Calculated properties

- H6Si2C2O3 (P321): r²SCAN+rVV10 unit-cell volume (13 atoms) 164.5 Å³, volume per atom 12.65 Å³
- BaPtV2O8 (C2/m): r2SCAN meta-GGA volume of the conventional unit cell (Z = 2) 363.8 Å³
- Al₂GeO₅ (Cc, no. 9): HSE06 hybrid DFT unit-cell volume 287.4 Å³, number of formula units Z 4, volume per atom 8.980 Å³
- LiCa₂GaO₄ (P4/mmm, no. 123): DFT (PBE) unit cell volume (Z = 1) 98.57 Å³, volume per atom 12.32 Å³